First-principles data

Q: What does DFT-r2SCAN give for K2 Pt3 Te4 [#69]?
A: The conventional cell volume is 1108 Å³, the number of atoms in the cell is 36 and the volume per atom is 30.78 Å³.

Task: estimate the RPBE result for Al4 W1 [#8].
Answer: volume of the conventional unit cell (Z = 6) 494.1 Å³ and volume per atom 16.47 Å³

Task: estimate the r2SCAN+rVV10 result for Cd5OS4 [I-4m2].
Answer: volume of the unit cell (20 atoms) 456.2 Å³

Task: estimate the r2SCAN+U result for Li5 O12 V7 [#1].
Answer: unit-cell volume (24 atoms) 214.3 Å³ and volume per atom 8.930 Å³

Q: What does revPBE give for palladium?
A: The unit cell volume is 62.11 Å³, the number of atoms in the cell is 4 and the volume per atom is 15.53 Å³.

Task: estimate the MEAM (force field) result for Mn1 Ni5 [#189].
Answer: unit cell volume (6 atoms) 67.23 Å³ and volume per atom 11.20 Å³

Task: estimate the DFT-r2SCAN result for As1 Ba1 O6 V1 [#14].
Answer: unit-cell volume 523.1 Å³, number of atoms in the cell 36 and volume per atom 14.53 Å³

Q: What does DFT-r2SCAN give for Na1 O6 Pb1 Ti2 [#15]?
A: The volume of the conventional unit cell is 600.8 Å³, the number of atoms in the cell is 40 and the volume per atom is 15.02 Å³.

Task: estimate the DFT-PBEsol result for AgPSe [Pnma].
Answer: unit cell volume (12 atoms) 264.0 Å³

Task: estimate the PBEsol+U result for Eu1 Ni3 [#166].
Answer: unit cell volume (hexagonal axes) 204.3 Å³ and number of atoms in the cell 12

Task: estimate the PET-OMat-S+D3(BJ) (machine-learned potential) result for Ge1 O8 Si3 [#5].
Answer: cell volume V (24 atoms) 335.3 Å³

Q: What does DFT-r2SCAN give for Fe1 I4 Li1 [#82] (remark: not the ground state)?
A: The unit-cell volume (Z = 2) is 484.9 Å³.

Q: What does revTPSS give for α-ZrPt?
A: The unit-cell volume (Z = 4) is 150.4 Å³.

Q: What does DFT-HSE06 give for ZnCdSe2 [P4/mmm]?
A: The unit cell volume (4 atoms) is 84.62 Å³.

Q: What does DFT-PBEsol give for K3NbO8 [I-42m]?
A: The unit-cell volume is 358.3 Å³ and the number of formula units Z is 2.

Q: What does DFT-PBEsol give for Cu2 Ni1 Sn1 [#38]?
A: The volume of the conventional unit cell is 212.7 Å³ and the number of formula units Z is 4.